First-principles data

We ran DFT (r2SCAN) on Mg2OS (Pmmn) and found that its bandgap temperature coefficient dE_g/dT at 300 K is -0.65 meV/K, its ΔEg(ZPR) is -310 meV, its ΔEg at 300 K relative to the static-lattice gap is -329 meV, its ΔEg (0 K → 300 K) is -19 meV and its ⟨ε∞⟩ is 4.10.

When InGa3O6 (Cm) is calculated with DFT (r2SCAN), the bandgap temperature coefficient dE_g/dT at 300 K is -0.82 meV/K, the ΔEg(ZPR) is -446 meV, the ΔEg at 300 K relative to the static-lattice gap is -596 meV, the ΔEg (0 K → 300 K) is -150 meV and the ⟨ε∞⟩ is 3.90.